Calculated properties

Ag$_{4}$O$_{5}$W (I4/m) | PET-OMAD-S (machine-learned potential) | cell volume V 268.0 Å³ | number of atoms in the cell 20
BiGa$_{4}$P$_{3}$ (I$\bar{4}$2m) | PBEsol+D3(BJ) | cell volume V (Z = 2) 356.0 Å³
Al$_{5}$Co$_{2}$Pt$_{3}$ (C2/m) | PET-OMat-S (machine-learned potential) | cell volume V (Z = 2) 271.3 Å³
Pt2PdSn (P4/mmm) | HSE03 | cell volume V 64.42 Å³ | number of formula units Z 1
ClHoS (Pmmn) | MACE-MPA-0+D3(BJ) (machine-learned potential) | cell volume V (6 atoms) 156.3 Å³ | volume per atom 26.05 Å³
O$_{6}$PbSnTi$_{2}$ (Fm$\bar{3}$m) | MACE-MPA-0 (machine-learned potential) | cell volume V 495.8 Å³ | number of formula units Z 4
Sc4NiPt2Co (R-3m) | PBEsol | cell volume V (hexagonal axes, 24 atoms) 389.0 Å³
MoO$_{6}$Sr$_{3}$ (R$\bar{3}$) | r2SCAN | cell volume V (hexagonal axes, Z = 6) 955.8 Å³
SiW (P4/nmm) | rSCAN | cell volume V 55.72 Å³ | number of formula units Z 2
BiIn$_{4}$Sb$_{3}$Sn$_{4}$ (Cm) | PET-MAD-S 1.6 (machine-learned potential) | cell volume V (Z = 2) 722.2 Å³
Fe$_{3}$MnN$_{4}$ (P$\bar{4}$3m) | PBEsol | cell volume V 74.48 Å³ | number of atoms in the cell 8
HgMg$_{2}$S$_{3}$ (Cmc2$_{1}$) | HSE06 | cell volume V (Z = 4) 568.8 Å³
O$_{8}$ScSi$_{2}$Ta (I$\bar{4}$m2) | PET-OMAD-S (machine-learned potential) | cell volume V (Z = 2) 248.7 Å³
B$_{2}$Co$_{3}$Ga$_{2}$ (Cmmm) | HISS | cell volume V (Z = 2) 132.1 Å³
Mo$_{7}$TaW (Imm2) | PBEsol | cell volume V (18 atoms) 280.0 Å³ | volume per atom 15.55 Å³
fcc Pd | BEEF-vdW | cell volume V 63.36 Å³ | number of atoms in the cell 4
As$_{3}$Ga$_{3}$InN (Amm2) | SevenNet-0 (machine-learned potential) | cell volume V (Z = 2) 362.4 Å³
Re$_{2}$S$_{3}$Te$_{5}$Ti$_{2}$ (P3m1) | r2SCAN+rVV10 | cell volume V 281.3 Å³ | number of atoms in the cell 12
Hg$_{2}$STe (P3m1) | r2SCAN | cell volume V 245.9 Å³ | number of formula units Z 2
wolframite-type ScTaO4 (P2/c) | PBEsol | cell volume V 138.5 Å³ | number of formula units Z 2
ZrCuIn2 (P4/mmm) | r2SCAN | cell volume V 77.52 Å³ | number of atoms in the cell 4 | volume per atom 19.38 Å³
MoO$_{8}$P$_{2}$Sr (C2/m) | r2SCAN+U | cell volume V 319.2 Å³ | number of atoms in the cell 24
NbVRu3Sn2 (R3m) | PBEsol | cell volume V (hexagonal axes, Z = 3) 347.4 Å³
Er$_{5}$InNi$_{2}$ (I4/mcm) | PBE | cell volume V 767.7 Å³ | number of atoms in the cell 32